PBEsol+D3 gives hexagonal MgAl5 [P-6m2, No. 187] a unit cell volume of 100.5 Å³ and a number of formula units Z of 1.